Simulation summary

Q: What does r²SCAN+rVV10 give for Pt2HfS3Se3 [P3m1, no. 156]?
A: The cell volume (9 atoms) is 190.3 Å³ and the volume per atom is 21.15 Å³.